{"formula": "tetragonal Ag2InBS4", "sg": "I-4", "xc": "r2SCAN meta-GGA", "conventional cell volume [Å³]": 323.6, "number of formula units Z": 2}
{"formula": "rhombohedral ZnMn4O8", "sg": "R-3m", "xc": "SevenNet-l3i5 (machine-learned potential)", "conventional cell volume (hexagonal axes) [Å³]": 468.3, "number of atoms in the cell": 39}